[r2SCAN+U] Nb2O6SrTi2 (space group P4/mmm): density of states at the Fermi level = 0.15 per eV per atom
[SevenNet-0 (machine-learned potential)] Mo2TaTi (space group C2/m): G_H = 33.75 GPa, Young's modulus E in the Hill approximation = 95.89 GPa, ν_VRH = 0.421, polycrystalline longitudinal sound velocity = 4.831 km/s, transverse sound velocity v_t of the polycrystalline aggregate = 1.788 km/s, Θ_D (elastic) = 237.2 K
[r2SCAN] VSnO4 (space group I41md), spins up-up-down-down: maximum atom-resolved spin moment = 0.987 μB, total energy difference ΔE relative to the FM-initialised state = 6.285 meV per V atom
[HSE12s] Ge2O6V (space group C2/c): maximum atom-resolved spin moment = 0.848 μB
[LDA] C3NbSi2 (space group Cm), boron substituting for carbon (next to 2 Nb and 2 Si), 1 out of 15: DOS near E_F (about ±0.4 eV) = 0.304 states/eV per atom
[r2SCAN+U] BaMnMo2O8 (space group R-3): hull distance = 81 meV per atom, mass per unit volume = 4.79 g/cc
[HSE06] AlMnSi (space group P42/mmc) (remark: doubtful): G_H = 30.69 GPa, Young's modulus E in the Hill approximation = 69.55 GPa, elastic constant C11 = 183.5 GPa, elastic constant C12 = -16.08 GPa, elastic constant C13 = 37.10 GPa, elastic constant C33 = 18.95 GPa
[r2SCAN] Ce3PuO8 (space group R-3m): ΔE_f = -3.7 eV/atom
[GW (G0W0@r2SCAN)] NdO2Rb (space group R-3m) (remark: 4f levels left out): computed minimum vertical gap between the valence and conduction bands = 5.67 eV, Z_VBM = 0.76, quasiparticle weight at the conduction band minimum = 0.85
[LDA] GePoTe (space group P21/m): DOS near E_F (about ±0.4 eV) = 0.481 states/eV per atom
[r2SCAN+D4] CuO3Sr2 (space group Immm), biaxially strained by +2% in the (010) plane: DOS near E_F (about ±0.2 eV) = 0.121 states/eV per atom
[r2SCAN+rVV10] 3R-MoSSe: elastic compliance sum S11 + S12 at 0 K = 3.98 1/TPa, compliance coefficient S13 (0 K) = -1.24 1/TPa, compliance coefficient S33 (0 K) = 23.5 1/TPa
[r2SCAN+rVV10] FrRuS2 (space group Immm): VB1–VB2 splitting in the spin channel of the VBM = 0.03 eV
[r2SCAN] Au3Zn2 (space group Fdd2): electric field gradient V_zz at Zn = -2.12 ×10²¹ V/m², quadrupole asymmetry parameter for zinc = 0.83, magnitude of the Zn quadrupole coupling constant = 6.26 MHz, Zn NQR frequency ν_NQR (highest line) = 1.70 MHz
[r2SCAN] FeNb4S8 (space group P63/mmc), neutral Fe vacancy, Fe-rich: unrelaxed formation energy E_f = 1.32 eV, net magnetic moment change Δμ = 2.6 μB
[r2SCAN] Sr2Au4Ga3Sn (space group P-4m2): mean Bader atomic volume of strontium = 19.2 Å³, mean Bader atomic volume of gold = 27.3 Å³, mean Bader atomic volume of gallium = 17.3 Å³, mean Bader atomic volume of tin = 23.3 Å³
[r2SCAN] AuInTi (space group F-43m): electron band mass = 0.79 m0
[r2SCAN+rVV10] Ag2Cl8Ir (space group C2/m): Cl–Cl nearest-neighbor distance = 2.16 Å, NN Ir–Cl separation = 2.32 Å, NN Ag–Cl separation = 2.47 Å
[r2SCAN] Mg2Ti3 (space group I4/mmm): mass per unit volume = 3.34 g/cc, E_hull (compound itself excluded from the hull) = 80 meV per atom, energy of cohesion = 3.42 eV/atom, D(E_F) = 0.40 per eV per atom
[r2SCAN] Al4TaV2 (space group I4/mmm): 5d-projected electron count per Ta site in the occupied bands = 4.2, occupied Ta 5d band centre relative to E_F = -1.87 eV, 3d-projected electron count per V site in the occupied bands = 4.0, occupied V 3d band centre relative to E_F = -1.80 eV, 3p-projected electron count per Al site in the occupied bands = 2.3, occupied Al 3p band centre relative to E_F = -3.49 eV
[r2SCAN+rVV10] Cs2PaSe6Y2 (space group C2/m): one-dimensional rms displacement of Cs atoms at 0 K = 0.050 Å, one-dimensional rms displacement of Y atoms at 0 K = 0.041 Å, one-dimensional rms displacement of Pa atoms at 0 K = 0.032 Å, one-dimensional rms displacement of Se atoms at 0 K = 0.044 Å
[HSE06] CaCdK2Sb2 (space group P-4m2), uniaxial [100] strain of +1.2% (remark: without LO-TO splitting): highest-frequency Γ mode without LO–TO splitting = 207 cm^-1
[HSE06] BiDyNi (space group F-43m), negative charge carriers (e⁻): Seebeck coefficient α for a doping density of 1e+18/cm³ at 900 K = 30 uV/K, Seebeck coefficient α for a doping density of 1e+19/cm³ at 900 K = -38 uV/K, Seebeck coefficient α for a doping density of 1e+20/cm³ at 900 K = -257 uV/K, Seebeck coefficient α for a doping density of 1e+21/cm³ at 900 K = -118 uV/K
[r2SCAN] RbTlCr2O8 (space group P-3): NN Cr–O separation = 1.60 Å, NN Tl–O separation = 2.22 Å, NN Rb–O separation = 3.11 Å